DFT results

In the lab, Au (fcc (A1), Fm-3m) shows a work function of 4.9 eV. DFT-PBEsol gives the (11-20) surface of hcp Au [P63/mmc] (5.7 Å film) a work function φ of 5.18 eV.
DFT (r2SCAN) gives Ni2Ir2Cu [P-1] an EFG V_zz (Cu) of 1.18 ×10²¹ V/m², a η_Q(Cu) of 0.25, a Cu NQCC (absolute value) of 6.28 MHz and a highest zero-field quadrupole resonance frequency of the Cu nuclei of 3.18 MHz.